Pt$_4$Pd$_5$Fe$_4$ in I4/m by r²SCAN -> Fe-site μ$_{spin}$ magnitude (incl. SOC) 3.46 μB, Pd-site μ$_{spin}$ magnitude (incl. SOC) 0.33 μB, Pt-site μ$_{spin}$ magnitude (incl. SOC) 0.38 μB, net μ$_{spin}$ (SOC) 16.52 μB per formula unit
Pa$_3$PtCs$_2$O$_{12}$ in R-3m by r²SCAN -> Pt-site μ$_{spin}$ magnitude (incl. SOC) 0.67 μB
Ba2SrNpO6 in P21/c by r²SCAN -> Np-site μ$_{spin}$ magnitude (incl. SOC) 0.95 μB
PuMgO$_4$ in P2$_1$/c by r2SCAN+U -> Pu-site μ$_{spin}$ magnitude (incl. SOC) 1.79 μB, net μ$_{spin}$ (SOC) 1.89 μB per formula unit
MgCdPu2O8 in Cmmm by r2SCAN+U -> Pu-site μ$_{spin}$ magnitude (incl. SOC) 1.81 μB
langasite-type Fe$_3$Sr$_3$SbSi$_2$O$_{14}$ by r2SCAN+U -> Fe-site μ$_{spin}$ magnitude (incl. SOC) 3.83 μB, net μ$_{spin}$ (SOC) 5.00 μB per formula unit
Pd2Pt3Ag in P-3m1 by r²SCAN -> Pd-site μ$_{spin}$ magnitude (incl. SOC) 0.00 μB, Pt-site μ$_{spin}$ magnitude (incl. SOC) 0.00 μB, net μ$_{spin}$ (SOC) 0.00 μB per formula unit
NpCu$_3$Cl$_8$ in P-1 by r2SCAN+rVV10 -> Np-site μ$_{spin}$ magnitude (incl. SOC) 2.77 μB, net μ$_{spin}$ (SOC) 1.88 μB per formula unit